DFT results

Crystal; Space group; System; Method; Remark; Result
monoclinic OsSbSe; P21/c; Se-site Cl; r2SCAN with HSE06 band edges; -; "zero-phonon energy for hole capture at a centre of charge 0 1.05 eV; reorganization energy for hole capture by the q = 0 defect 0.21 eV; ⟨ħω⟩ (h⁺ capture, initial q = 0) 22 meV; HR factor S, lower limit (h⁺ capture, charge state 0) 9.4; classical activation energy for non-radiative capture of a hole by the defect with charge 0 0.83 eV; free-to-bound emission peak (radiative hole capture, initial q = 0) 0.84 eV"
rhombohedral ordered Mg0.5Hg0.5O; R-3m; Hg-site Li; r2SCAN with HSE06 band edges; further charges may be stable; "zero-phonon line for electron capture in charge state 0 2.05 eV; Franck-Condon shift dFC for capture of an electron by a center of charge 0 0.64 eV; avg. phonon energy (e⁻ capture at q = 0) 47 meV; lower bound on the electron–phonon coupling strength (Huang–Rhys S) for electron capture at defect charge 0 13.7; classical energy barrier to non-radiative electron capture by the defect in charge state 0 0.76 eV; luminescence band maximum for radiative capture of an electron by the defect with charge 0 1.40 eV"
clinopyroxene CaZnGe2O6; -; missing Ca atom; r2SCAN with HSE06 band edges; further charges may be stable; "zero-phonon line for electron capture in charge state -1 2.98 eV; Franck-Condon shift dFC for capture of an electron by a center of charge -1 1.15 eV; avg. phonon energy (e⁻ capture at q = -1) 59 meV; lower bound on the electron–phonon coupling strength (Huang–Rhys S) for electron capture at defect charge -1 19.6; classical energy barrier to non-radiative electron capture by the defect in charge state -1 0.73 eV; luminescence band maximum for radiative capture of an electron by the defect with charge -1 1.83 eV"
alpha-V2O5; Pmmn; F on O's site, site 4e at 0.25 0.1 0.49; r2SCAN+rVV10 with HSE06 band edges; -; "zero-phonon energy for hole capture at a centre of charge 0 2.43 eV; reorganization energy for hole capture by the q = 0 defect 0.31 eV; ⟨ħω⟩ (h⁺ capture, initial q = 0) 88 meV; HR factor S, lower limit (h⁺ capture, charge state 0) 3.5; classical activation energy for non-radiative capture of a hole by the defect with charge 0 3.63 eV; free-to-bound emission peak (radiative hole capture, initial q = 0) 2.12 eV"
cuprite (Cu2O); -; Cu-site Mn; DD-RSH-CAM; further charges may be stable; "zero-phonon energy for hole capture at a centre of charge 0 2.17 eV; reorganization energy for hole capture by the q = 0 defect 0.08 eV; free-to-bound emission peak (radiative hole capture, initial q = 0) 2.09 eV; PL FWHM (300 K, hole capture, initial charge 0) 0.15 eV"
monoclinic Bi10Mo3O24; C2; interstitial H; r2SCAN with HSE06 band edges; -; "zero-phonon energy for hole capture at a centre of charge 0 2.72 eV; reorganization energy for hole capture by the q = 0 defect 0.91 eV; ⟨ħω⟩ (h⁺ capture, initial q = 0) 71 meV; classical activation energy for non-radiative capture of a hole by the defect with charge 0 0.90 eV; free-to-bound emission peak (radiative hole capture, initial q = 0) 1.81 eV; PL FWHM (300 K, hole capture, initial charge 0) 0.64 eV"
monoclinic CaTe2O5; P21/c; O-site F, site 4e at 0.48 0.61 0.09; r2SCAN with HSE06 band edges; further charges may be stable; "zero-phonon energy for hole capture at a centre of charge -1 2.96 eV; reorganization energy for hole capture by the q = -1 defect 1.16 eV; ⟨ħω⟩ (h⁺ capture, initial q = -1) 47 meV; HR factor S, lower limit (h⁺ capture, charge state -1) 24.6; classical activation energy for non-radiative capture of a hole by the defect with charge -1 0.70 eV; free-to-bound emission peak (radiative hole capture, initial q = -1) 1.80 eV"
monoclinic GaAl2As3; Cc; As-on-Ga antisite defect; r2SCAN with HSE06 band edges; -; "zero-phonon line for electron capture in charge state +1 1.09 eV; Franck-Condon shift dFC for capture of an electron by a center of charge +1 0.18 eV; avg. phonon energy (e⁻ capture at q = +1) 31 meV; lower bound on the electron–phonon coupling strength (Huang–Rhys S) for electron capture at defect charge +1 6.0; classical energy barrier to non-radiative electron capture by the defect in charge state +1 1.11 eV; luminescence band maximum for radiative capture of an electron by the defect with charge +1 0.91 eV"